CaPd6B3 (P-6m2, No. 187) was studied in r²SCAN, where its volume equals 15.4 Å³/atom.
the L21 VMn2Al(110) surface (4.1 Å thin film) was studied in SevenNet-l3i5 (machine-learned potential), where its surface energy per unit area equals 2.18 J/m2.
Within r²SCAN, YCuZn2O4 (P-3m1, No. 164) is found to have a volume of 13.4 Å³/atom.
Within optB86b-vdW, TaTeSe4 (Cmc21, No. 36) is found to have a volumetric mass density of 6.87 g/cm^3 and a Fermi-level density of states of 0.40 per eV per atom.
Within PBEsol, VB2 (P6/mmm, No. 191) (constrained to the TaB2 lattice) is found to have a mean NN distance of 1.997 Å and a mean bond length between the V site and its 12 nearest neighbours of 2.425 Å.
Within PBEsol, Ti3NbC4 (Pm-3m) is found to have a compression modulus of 282 GPa.
K2CuF4 (I4/mmm, No. 139) was studied in r²SCAN+rVV10, where its maximum on-site magnetic moment equals 0.77 Bohr magnetons, its saturation magnetisation μ_0M_s equals 0.11 T, its absolute DOS spin polarization at EF equals 100 % and its lowest energy among non-FM spin configurations, referenced to FM equals 0.0 meV per magnetic atom.
Within HSE06, Cs2BiCuI6 (R3m, No. 160) is found to have a calculated minimum direct energy gap of 2.43 eV.